Task: estimate the PBEsol, harmonic result for lithium iridium germanide (Li2IrGe) (space group F-43m).
Answer: ratio of upper to lower edge frequency of the lowest phonon band gap (PBEsol, 1 if no gap) 1.29, E_ZPE from PBEsol phonons 48.4 meV atom⁻¹ and vibrational entropy at 298 K (PBEsol) 106.4 J/(mol K)

Q: What does PET-OMAD-S (machine-learned potential) give for PdS (space group P42/mmc)?
A: The entropy at 298.15 K is 56.72 J/(mol K).
When PdS (P42/m) is measured, the standard entropy is 46 J/(mol K) (298 K).